Calculated properties

NaAgUSe3 (space group Cmcm) was studied in r2SCAN+rVV10, where its maximum spin moment within an atomic sphere equals 2.00 μB and its min E(other magnetic orders) − min E(altermagnetic orders) equals -15 meV per magnetic atom.
ScCoNiZn (space group F-43m) was studied in r2SCAN, where its maximum spin moment within an atomic sphere equals 1.24 μB.
Ba3Cr2ZrO9 (space group C2) was studied in r2SCAN+U, where its maximum spin moment within an atomic sphere equals 1.69 μB and its min E(other magnetic orders) − min E(altermagnetic orders) equals -27 meV per magnetic atom.
Within r2SCAN, Bi4CoS7 (space group C2/m) is found to have a maximum spin moment within an atomic sphere of 2.46 μB.
Within r2SCAN+rVV10, PuS2Cl2 (space group C2/m) is found to have a maximum spin moment within an atomic sphere of 4.11 μB.
Within r2SCAN+U, Rb2Np3HfO12 (space group R-3m) is found to have a maximum spin moment within an atomic sphere of 1.03 μB.
C16H12MnN2O4 (space group P-1) was studied in r2SCAN+rVV10, where its maximum spin moment within an atomic sphere equals 4.14 μB.
Within r2SCAN, KTi5Se8 (space group C2/m) is found to have a maximum spin moment within an atomic sphere of 0.73 μB.
FePdSb4 (space group P2/m) was studied in r2SCAN, where its maximum spin moment within an atomic sphere equals 1.45 μB.
ZrV2Pd4As4 (space group Pm) was studied in r2SCAN, where its maximum spin moment within an atomic sphere equals 2.02 μB.
Within r2SCAN+U, SrCaCuO3 (space group Imm2) is found to have a maximum spin moment within an atomic sphere of 0.54 μB.
Mg6MnO8 (space group Fm-3m) was studied in r2SCAN+U, where its maximum spin moment within an atomic sphere equals 2.64 μB.
CrRh3 (space group P63/mmc) was studied in r2SCAN, where its maximum spin moment within an atomic sphere equals 2.55 μB.
lishizhenite (ZnFe2(SO4)4·14H2O) was studied in r2SCAN+U+rVV10, where its maximum spin moment within an atomic sphere equals 4.05 μB.
Within r2SCAN, Ti2Sb (space group I4/mmm) is found to have a maximum spin moment within an atomic sphere of 0.62 μB.
Within r2SCAN, ScZr2Ti (space group Pmmn) is found to have a maximum spin moment within an atomic sphere of 0.19 μB.
MnPd9Bi2 (space group P4/mmm) was studied in r2SCAN, where its maximum spin moment within an atomic sphere equals 4.27 μB.
Ag5CuF8 (space group Cm) was studied in r2SCAN+U, where its maximum spin moment within an atomic sphere equals 0.77 μB.
Within r2SCAN, Hf5Mn4In (space group P4/mmm) is found to have a maximum spin moment within an atomic sphere of 3.44 μB.
NbVPd2 (space group P4/mmm) was studied in r2SCAN, where its maximum spin moment within an atomic sphere equals 1.43 μB.
Within r2SCAN+U, Cu4PtO5 (space group P2/m) is found to have a maximum spin moment within an atomic sphere of 0.59 μB.
Within r2SCAN, BaPdO(AsO4) (space group C2/c) is found to have a maximum spin moment within an atomic sphere of 0.20 μB, a splitting between spin-up and spin-down bands averaged over the top 1 eV of filled states of 0.026 eV, an avg. spin splitting (CBM to CBM + 1 eV) of 0.017 eV and a min E(other magnetic orders) − min E(altermagnetic orders) of -0.2 meV per magnetic atom.
Within r2SCAN, Ti5CrSb2 (space group I4/mcm) is found to have a maximum spin moment within an atomic sphere of 2.09 μB.
MgNbCo2 (space group Fm-3m) was studied in r2SCAN, where its maximum spin moment within an atomic sphere equals 1.40 μB.
Mn2PdPt9 (space group P4/mmm) was studied in r2SCAN, where its maximum spin moment within an atomic sphere equals 4.09 μB.
Within r2SCAN, Sc4PdIn3 (space group P4/mmm) is found to have a maximum spin moment within an atomic sphere of 0.36 μB.
Within r2SCAN+rVV10, Ca4PuSe5 (space group I4/mmm) is found to have a maximum spin moment within an atomic sphere of 5.23 μB.
LiEuNiF6 (space group P-31c) was studied in r2SCAN+U, where its maximum spin moment within an atomic sphere equals 5.90 μB and its min E(other magnetic orders) − min E(altermagnetic orders) equals -117 meV per magnetic atom.
Within r2SCAN+U+rVV10, CsNiBr3 (space group P63/mmc) is found to have a maximum spin moment within an atomic sphere of 1.63 μB and a min E(other magnetic orders) − min E(altermagnetic orders) of -1.3 meV per magnetic atom.
D019 MoCo3 was studied in r2SCAN, where its maximum spin moment within an atomic sphere equals 1.27 μB and its min E(other magnetic orders) − min E(altermagnetic orders) equals -64 meV per magnetic atom.
Within r2SCAN, MnPd4Cu2Te (space group R-3m) is found to have a maximum spin moment within an atomic sphere of 4.19 μB.
MnAl5 (space group P-62m) was studied in r2SCAN, where its maximum spin moment within an atomic sphere equals 2.89 μB.